cubic LaGaO3; DFT-PBEsol; median photon energy of the optical transitions 7.873 eV
Ba3GeS4 in P4/mmm; DFT (LDA); median photon energy of the optical transitions 3.703 eV
orthorhombic perovskite YScO3, -2% [001] uniaxial strain; DFT-PBEsol; median photon energy of the optical transitions 8.202 eV; E_strain 3.439 meV/atom; tension-positive uniaxial stress -4.263 GPa
SrHfSb2O8 in P-3, at the lattice parameters of SrHfP2O8; DFT-PBEsol; median photon energy of the optical transitions 7.655 eV